Computed values

Within r²SCAN, monoclinic Lu2Mo4O15 (lutetium molybdenum oxide) (P2_1/c) is found to have an avg. Bader vol. (Lu) of 11.9 Å³, an avg. Bader vol. (Mo) of 10.7 Å³ and an avg. Bader vol. (O) of 16.7 Å³.
Within r2SCAN+rVV10, rhombohedral Na5AuSb2 (sodium gold antimonide) (R-3m) is found to have an avg. Bader vol. (Na) of 11.1 Å³, an avg. Bader vol. (Au) of 44.7 Å³ and an avg. Bader vol. (Sb) of 57.3 Å³.
Within r²SCAN, orthorhombic Y-Co-Ni compound Y2CoNi (Amm2) is found to have an avg. Bader vol. (Y) of 17.5 Å³, an avg. Bader vol. (Co) of 24.2 Å³ and an avg. Bader vol. (Ni) of 23.7 Å³.
tetragonal Sr-La-Mg compound SrLa14Mg (P4/mmm) was studied in r²SCAN, where its avg. Bader vol. (Sr) equals 25.5 Å³, its avg. Bader vol. (La) equals 38.1 Å³ and its avg. Bader vol. (Mg) equals 31.3 Å³.
Within r²SCAN, tetragonal NaAcTiO4 (sodium actinium titanium oxide) (P4/nmm) is found to have an avg. Bader vol. (Na) of 9.1 Å³, an avg. Bader vol. (Ac) of 20.1 Å³, an avg. Bader vol. (Ti) of 7.3 Å³ and an avg. Bader vol. (O) of 15.1 Å³.
Within r²SCAN, hexagonal Ac3MgAlS7 (actinium magnesium aluminum sulfide) (P6_3) is found to have an avg. Bader vol. (Mg) of 5.5 Å³, an avg. Bader vol. (Al) of 5.0 Å³, an avg. Bader vol. (Ac) of 24.4 Å³ and an avg. Bader vol. (S) of 30.8 Å³.
triclinic TaTe4I (P-1) was studied in r2SCAN+rVV10, where its avg. Bader vol. (Ta) equals 14.7 Å³, its avg. Bader vol. (Te) equals 34.9 Å³ and its avg. Bader vol. (I) equals 41.7 Å³.
Within r2SCAN+rVV10, orthorhombic La3C2I3 (C222_1) is found to have an avg. Bader vol. (La) of 23.2 Å³, an avg. Bader vol. (C) of 16.1 Å³ and an avg. Bader vol. (I) of 45.0 Å³.
Within r²SCAN, K3Sm2HoO6 (C2/m) is found to have an avg. Bader vol. (K) of 18.9 Å³, an avg. Bader vol. (Sm) of 15.9 Å³, an avg. Bader vol. (Ho) of 13.5 Å³ and an avg. Bader vol. (O) of 16.3 Å³.
rhombohedral Ba-Ag-Au compound BaAgAu2 (R-3m) was studied in r²SCAN, where its avg. Bader vol. (Ba) equals 27.5 Å³, its avg. Bader vol. (Ag) equals 22.1 Å³ and its avg. Bader vol. (Au) equals 28.1 Å³.
hexagonal Ir12In2Si7 (iridium indium silicide) (P-6) was studied in r²SCAN, where its avg. Bader vol. (Ir) equals 18.7 Å³, its avg. Bader vol. (In) equals 15.6 Å³ and its avg. Bader vol. (Si) equals 7.8 Å³.
Within r²SCAN, cubic Y-Zn compound YZn2 (Fd-3m) is found to have an avg. Bader vol. (Y) of 16.9 Å³ and an avg. Bader vol. (Zn) of 19.7 Å³.
tetragonal Ba-Mg-Ag compound Ba5MgAg4 (P4/mmm) was studied in r²SCAN, where its avg. Bader vol. (Ba) equals 31.4 Å³, its avg. Bader vol. (Mg) equals 43.9 Å³ and its avg. Bader vol. (Ag) equals 38.4 Å³.
Within r²SCAN, cubic Rh-Pt-Zn-In compound RhPtZnIn (F-43m) is found to have an avg. Bader vol. (Rh) of 17.1 Å³, an avg. Bader vol. (Pt) of 19.8 Å³, an avg. Bader vol. (Zn) of 11.1 Å³ and an avg. Bader vol. (In) of 13.7 Å³.
Within r2SCAN+U, Ba2LuCrO6 (Fm-3m) is found to have an avg. Bader vol. (Ba) of 21.3 Å³, an avg. Bader vol. (Lu) of 11.2 Å³, an avg. Bader vol. (Cr) of 6.3 Å³ and an avg. Bader vol. (O) of 12.5 Å³.
C5H5AgN2O4 (C2/c) was studied in r2SCAN+rVV10, where its avg. Bader vol. (Ag) equals 19.0 Å³, its avg. Bader vol. (C) equals 9.6 Å³, its avg. Bader vol. (O) equals 14.1 Å³, its avg. Bader vol. (N) equals 9.1 Å³ and its avg. Bader vol. (H) equals 5.1 Å³.
Within r²SCAN, tetragonal Cs2AgHgF6 (cesium silver mercury fluoride) (I4/mmm) is found to have an avg. Bader vol. (Cs) of 33.3 Å³, an avg. Bader vol. (Ag) of 15.2 Å³, an avg. Bader vol. (Hg) of 17.9 Å³ and an avg. Bader vol. (F) of 14.9 Å³.
LaRh2B2 (I4/mmm) was studied in r²SCAN, where its avg. Bader vol. (La) equals 21.1 Å³, its avg. Bader vol. (Rh) equals 16.4 Å³ and its avg. Bader vol. (B) equals 11.4 Å³.
tetragonal La-Ru-Al compound LaRuAl5 (P4/mmm) was studied in r²SCAN, where its avg. Bader vol. (La) equals 21.7 Å³, its avg. Bader vol. (Ru) equals 38.1 Å³ and its avg. Bader vol. (Al) equals 15.3 Å³.
Within r²SCAN, ZrTi2Ta (P4/mmm) is found to have an avg. Bader vol. (Zr) of 21.9 Å³, an avg. Bader vol. (Ti) of 14.7 Å³ and an avg. Bader vol. (Ta) of 25.8 Å³.
Within r2SCAN+rVV10, hexagonal Ho6CoTe2 (holmium cobalt telluride) (P-62m) is found to have an avg. Bader vol. (Ho) of 21.2 Å³, an avg. Bader vol. (Co) of 28.3 Å³ and an avg. Bader vol. (Te) of 36.4 Å³.
HfTeS4 (C2/m) was studied in r2SCAN+rVV10, where its avg. Bader vol. (Hf) equals 12.4 Å³, its avg. Bader vol. (Te) equals 18.9 Å³ and its avg. Bader vol. (S) equals 27.6 Å³.
Within r²SCAN, monoclinic Hf2Zr2C3 (hafnium zirconium carbide) (C2/m) is found to have an avg. Bader vol. (Hf) of 13.8 Å³, an avg. Bader vol. (Zr) of 15.3 Å³ and an avg. Bader vol. (C) of 14.7 Å³.
Within r2SCAN+U, trigonal YCr(PO4)2 (P-3m1) is found to have an avg. Bader vol. (Y) of 12.9 Å³, an avg. Bader vol. (Cr) of 7.7 Å³, an avg. Bader vol. (P) of 2.6 Å³ and an avg. Bader vol. (O) of 14.4 Å³.